DFT-PBEsol run on 6H-silicon carbide, +3% biaxial (112̄0) strain at constant perpendicular cell length finished: total (electronic + ionic) dielectric constant = 11.0 [observed: unstrained SiC (6H, P63mc): static permittivity 9.7 (298 K)]